Compound & Space group & Method & Real part of the dielectric constant at a wavelength of 633 nm & ε″(633 nm) \\
\hline
Li$_3$Tl$_2$ & #166 & r2SCAN meta-GGA & -0.91 & 20 \\